| compound | space group | method | r2SCAN harmonic phonon heat capacity at 298 K [J/(mol K)] |
|---|---|---|---|
| Co3Be2B | Cmcm | r2SCAN, harmonic, at constant volume | 113.4 |